Calculated properties

* Rh5Ge3 (No. 55): r²SCAN bulk modulus B 183 GPa
* Pb2Hg2SeTe3 (Cm): GGA-PBEsol (remark: doubtful: it relaxed to a cell whose proportions differ from the given one's by over 8%) formation energy -0.22 eV per atom
* YAu2Ge2 (No. 139), at the lattice parameters of YPd2Ge2: PET-OMAD-S (machine-learned potential) lowest zone-centre optic mode frequency (negative when imaginary) -33.44 cm^-1
* Bi2OS2 (No. 12), two-dimensional (2D) nanosheet, 1 monolayer: rVV10 (remark: doubtful) hole conductivity effective mass (directional harmonic mean) 0.982 m_e
* CaCoNb2N4 (No. 63): r²SCAN formation energy -1.05 eV per atom
* V4Ru3Rh (No. 123): r²SCAN+SOC magneto-crystalline anisotropy energy density K_MCA 0.26 MJ/m³, magnetocrystalline energy 0.044 meV per magnetic atom
* RuSbAs (No. 31): HSE clamped-ion dielectric permittivity ε(∞) 17.8, refraction index 4.22, birefringence magnitude 0.522, R (below Eg) 0.381, electronic dipole polarizability 11.6 Å³ per formula unit
* Sm2(CN2)3 (No. 12): r²SCAN shifted to the HSE06 gap index of refraction along b at a wavelength of 589 nm 1.81, RI at 589 nm (vibration direction 4° from a) 1.86, n(589 nm) nearly ⊥ ab 2.64
* ordered ZnSe0.875S0.125 (No. 216), interstitial hydrogen (H_i), under the most favorable growth conditions for the defect: r²SCAN with HSE06 band edges E_form at the VBM (q = +1) 0.58 eV, E_form at the VBM (q = -1) 4.01 eV
* bixbyite In2O3 (No. 206), boron substituting for oxygen (B_O), under the most favorable growth conditions for the defect: r²SCAN with HSE06 band edges (remark: further charges may be stable) E_form at the VBM (q = +3) -4.70 eV
* BaAs2O6 (No. 162), 300 K: r²SCAN median heat-carrier speed in the most thermally conductive direction 2.5 km s⁻¹, median lifetime of phonons carrying heat along the best-conducting direction 6.8 ps
* IrSF (P3m1): r²SCAN+SOC (remark: The undoped crystal's own electrons and holes change the coefficient by 10 μV/K or more up to 10¹⁸ per cm³ at 900 K, and the second set's often at heavier doping and lower temperature too. Those values hang on the gap, and on giving electrons and holes the same relaxation time. r2SCAN usually makes a gap too narrow. HSE06 gives these bands a gap of 1.90 eV) undoped conductivity σ divided by scattering time τ at 600 K 0.00014 ×10¹⁸ per Ω m s, undoped conductivity σ divided by scattering time τ at 900 K 0.011 ×10¹⁸ per Ω m s